Computed values

- BaCu2Al intermetallic (P63/mmc), (10-10) surface, 3.7-Å-thick slab: r2SCAN meta-GGA (remark: doubtful) D(E) averaged from about 0.2 eV below to about 0.2 eV above EF 0.792 states/eV per atom
- V5Te4 (C2/m): HSE06 hybrid DFT electron effective mass along the lightest direction 0.39 m_0, conduction-band effective mass along the heaviest axis 1.4 m_0, electron effective mass mn* (density of states) 0.68 m_0, effective density of states for electrons at room temperature 1.4e+19 cm⁻³, effective mass (holes) 0.24 m_0, smallest eigenvalue of the hole effective mass tensor 0.15 m_0
- MnPS4 (C2/m), calculated at 300 K: r²SCAN+rVV10 median free path of the heat carriers 51 nm, median group velocity vg of the heat carriers 3.9 km s⁻¹, median phonon scattering time for heat-carrying modes 11 ps
- IrPdGe2 (P21/m): r2SCAN meta-GGA principal EFG component Vzz at the Pd site -5.13 ×10²¹ V/m², EFG asymmetry (Pd) 0.84, absolute value of the nuclear quadrupole coupling constant of palladium 81.9 MHz, highest-frequency Pd NQR line 22.2 MHz
- C7H4Cl2N4 (P21/c): HSE06 hybrid DFT theoretical band-gap energy 4.04 eV
- YCo2CP (Cmcm): r2SCAN meta-GGA single-crystal elastic constant C44 72.8 GPa, single-crystal elastic constant C55 112 GPa, single-crystal elastic constant C66 102 GPa
- NiAu2Zn2 intermetallic (C2/m): r2SCAN meta-GGA average Bader charge of Ni 0.09 e, average Bader charge of Au -0.58 e, average Bader charge of Zn 0.53 e
- PtIrBr7 (C2/m): r²SCAN+rVV10 D_calc 6.50 g/cm³, energy above the convex hull of competing phases 3 meV per atom, cohesive energy of the solid 3.02 eV per atom
- wurtzite BeO, F-H pair (F_O–H_i): HSE06 hybrid DFT (remark: some electrons of F_O–H_i(-4) may be the host's own; F_O–H_i(-4) may not be converged; shallow levels aren't counted) lowest stable charge state q_min -4 e
- AlAsO3 (R-3): r²SCAN+rVV10 monolayer thickness t (top to bottom atomic plane) 3.74 angstrom, lattice strain on going from bulk to free-standing monolayer 0.0 %, interlayer distance in the bulk crystal 6.32 angstrom, distance of closest approach between atoms of different layers 3.75 angstrom
- Sr2Ni3IrSb4 (P-4m2): r2SCAN meta-GGA V/N 21.0 Å³/atom
- zinc iron chromium oxide Zn2Fe3CrO8 (R-3m), gap: G0W0, wavelength: 365, period: 100, width: 30, height: 150: Meep, on r²SCAN+U with the gap of VASP's G0W0 from r²SCAN wire-grid polarisation extinction ratio for 365 nm light 3.6 dB, wire-grid transmittance T at λ = 365 nm 88 %
- AgBi2CuO2S2 (P-4m2): r2SCAN meta-GGA energy separation ΔE to the next valence band 0.44 eV
- MoCo2Pt intermetallic (I-4m2): r2SCAN meta-GGA Mo-4d N(EF) per eV per Mo atom 0.77, Co-3d N(EF) per eV per Co atom 0.44, Pt-5d N(EF) per eV per Pt atom 0.23
- BaPbSn (P3m1): r²SCAN shifted to the HSE06 gap long-wavelength index of refraction 7.19, electronic contribution to the dielectric constant 51.7, real refractive index (589 nm) 4.03, long-wavelength Δn 2.952, optical anisotropy Δn (589 nm) 0.887, direct absorption onset at α = 1 μm⁻¹ 0.23 eV
- La4CoAg3 intermetallic (P4/mmm): r2SCAN meta-GGA modulus of elasticity in shear 19.0 GPa, Young's modulus 51.1 GPa, Poisson ratio 0.34, D_calc 7.36 g/cm³, bulk modulus B 53.3 GPa, universal anisotropy index A^U 0.39
- strontium rhodium tantalum oxide Sr2RhTaO6 (I4/m): r²SCAN + SOC (remark: The undoped crystal's own electrons and holes change the coefficient by 10 μV/K or more up to 10¹⁸ per cm³ at 900 K, and the second set's often at heavier doping and lower temperature too. Those values hang on the gap, and on giving electrons and holes the same relaxation time. r2SCAN usually makes a gap too narrow. HSE06 gives these bands a gap of 2.99 eV) Sa (undoped, 900 K) -730 μV/K, Seebeck coefficient Sc of the undoped material at 900 K -160 μV/K
- Ca3Au2Zn2As4 (P-3m1): HSE06 hybrid DFT theoretical band gap including spin-orbit coupling 0.00 eV
- ZrTiNbPd (Cmm2): DFT (PBEsol) D(E) averaged from about 0.4 eV below to about 0.4 eV above EF 0.940 states/eV per atom, maximum zone-centre vibrational frequency of the computational cell 257.8 cm^-1
- barium magnesium copper silicide BaMgCu2Si2 (P-3m1): r2SCAN meta-GGA D(E) averaged from about 0.4 eV below to about 0.4 eV above EF 0.432 states/eV per atom
- MgRhB (P6222): r2SCAN meta-GGA unscreened plasma frequency 2.05 eV, RMS Fermi velocity 3.00 ×10⁵ m/s, ρ0λ product 37.2 ×10⁻¹⁶ Ω m², ωp,min 1.69 eV, highest plasma frequency ωp in any direction 2.21 eV, best-axis ρλ 31.2 ×10⁻¹⁶ Ω m²
- NaAgGa2O4 (P-3m1): r²SCANh electronic contribution to the dielectric constant 4.18, frequency of the softest optical mode at the Brillouin-zone center 61 cm^-1, top of the phonon spectrum at Γ with the LO–TO correction applied 708 cm^-1
- SrTiIrAl intermetallic (F-43m): vdW-DF-cx E_form -0.17 eV per atom
- LaNi2AsN (Cmcm), (0 1 0) surface, terminated by 2 Ni, with As beneath: r2SCAN meta-GGA work function Φ 4.81 eV